Calculated properties

Q: What does r²SCAN give for a (012) slab of CuInSeS [I2_12_12_1]?
A: The adsorption energy of whole H2 in r2SCAN is -0.05 eV.